| Compound | Symmetry | Theory | Result |
|---|---|---|---|
| SrNiZn2 | R3m | PET-OMat-S (machine-learned potential) | unit cell volume (hexagonal axes, 12 atoms) 257.7 Å³; volume per atom 21.47 Å³ |
| LaZnSb2 | P4/nmm | r2SCAN+rVV10 | unit cell volume 209.0 Å³; number of atoms in the cell 8 |
| Co4HfZrSi4 | Cmmm | GGA-PBEsol | unit cell volume 262.8 Å³; number of atoms in the cell 20; volume per atom 13.14 Å³ |
| Ba2IrPdIn4 | Amm2 | GGA-PBEsol | unit cell volume (16 atoms) 409.7 Å³; volume per atom 25.60 Å³ |
| Li3NiH6 | C2/m | PET-OMat-S (machine-learned potential) | unit cell volume 156.5 Å³; number of formula units Z 2; volume per atom 7.824 Å³ |
| Lu2CoAl4Si2 | I4/mmm | r²SCAN | unit cell volume 308.0 Å³; number of formula units Z 2 |
| InGa2As2Sb | Cm | HSE06 | unit cell volume (12 atoms) 319.6 Å³ |
| VIrRhCo | Pmmm | r2SCAN+rVV10 | unit cell volume (4 atoms) 50.22 Å³ |
| LiHfRhPb | F-43m | vdW-DF3-opt1 | unit cell volume 271.5 Å³; number of atoms in the cell 16 |
| LaYSc2O6 | P4/mmm | mBEEF | unit cell volume (Z = 1) 131.3 Å³ |
| SrCaAu2Ga2 | P-3m1 | r²SCAN | unit cell volume 139.0 Å³; number of formula units Z 1 |
| In6GaN2As5 | R3m | GGA-PBEsol | unit cell volume (hexagonal axes) 997.1 Å³; number of formula units Z 3; volume per atom 23.74 Å³ |
| rock-salt hafnium(III) nitride | Fm-3m | LDA | unit cell volume 88.94 Å³; number of formula units Z 4; volume per atom 11.12 Å³ |
| Na4Fe5Ge7O24 | P1 | r2SCAN+U | unit cell volume (40 atoms) 471.2 Å³ |
| LiYSiO4 | Pnma | HSE06 | unit cell volume (Z = 4) 335.4 Å³; volume per atom 11.98 Å³ |
| ordered Ge0.25Si0.75 | P-4m2 | rSCAN | unit cell volume (4 atoms) 82.98 Å³ |
| Cs2CO3 | P21/c | r²SCAN | unit cell volume (Z = 4) 519.1 Å³ |
| Ba2La2Bi3 | R-3m | r²SCAN | unit cell volume (hexagonal axes) 955.7 Å³; number of atoms in the cell 21; volume per atom 45.51 Å³ |
| HfCu3 | P63/mmc | r²SCAN | unit cell volume (8 atoms) 112.8 Å³ |
| W3MoS2Te6 | Pm | r2SCAN+D3(BJ) | unit cell volume 291.6 Å³; number of formula units Z 1 |
| AgIn8(PF6)7F6 | P1 | r²SCAN | unit cell volume 1031 Å³; number of formula units Z 1; volume per atom 16.11 Å³ |
| WTiSi2 | Imm2 | GGA-PBEsol | unit cell volume 115.3 Å³; number of formula units Z 2; volume per atom 14.42 Å³ |
| YAl4N5 | R-3m | GGA-PBE | unit cell volume (hexagonal axes, Z = 3) 292.8 Å³; volume per atom 9.760 Å³ |
| Cu2ZnTiS2Se2 | Fmm2 | BEEF-vdW | unit cell volume 683.1 Å³; number of formula units Z 4 |